Calculated properties

r²SCAN predicts that Ga3CuMg3 in C2/m has a root-mean-square Fermi velocity of 8.43 10⁵ m/s, a plasma frequency along a of 4.76 eV, a plasma frequency along b of 6.49 eV and a plasma frequency along c of 5.38 eV.
r²SCAN gives Al3GaU2 in R-3m a root-mean-square Fermi velocity of 2.16 10⁵ m/s, a plasma frequency along a of 2.35 eV, a plasma frequency along b of 2.35 eV and a plasma frequency along c of 2.31 eV.
r²SCAN predicts that Sc2AsTe in R-3m has a root-mean-square Fermi velocity of 5.01 10⁵ m/s, a plasma frequency along a of 4.18 eV, a plasma frequency along b of 4.18 eV and a plasma frequency along c of 2.58 eV.
r²SCAN predicts that CaSr4Ba in P-3m1 has a root-mean-square Fermi velocity of 2.82 10⁵ m/s, a plasma frequency along a of 2.01 eV, a plasma frequency along b of 2.01 eV and a plasma frequency along c of 2.25 eV.
r²SCAN predicts that Ga3CuTi5 in P63/mcm has a root-mean-square Fermi velocity of 2.03 10⁵ m/s, a plasma frequency along a of 1.51 eV, a plasma frequency along b of 1.51 eV and a plasma frequency along c of 3.14 eV.